Computed values

crystal & space group & functional & result \\
\hline
HfRu2Cu & P4/mmm & PET-OMat-S (machine-learned potential) & unit cell volume 59.53 Å³; number of formula units Z 1; volume per atom 14.88 Å³ \\
CdHgZn2Se4 & Pm & r²SCAN & unit cell volume (8 atoms) 206.4 Å³ \\